{"formula": "β-InSe", "sg": "P63/mmc", "case": "Rh substituting for Se, 1 in 16", "xc": "r2SCAN+rVV10", "lattice parameter a [Å]": 4.030, "c [Å]": 16.17, "average of the 3 shortest interatomic distances from the doping site [Å]": 2.599, "lattice volume change on a per-atom basis [%]": -4.288}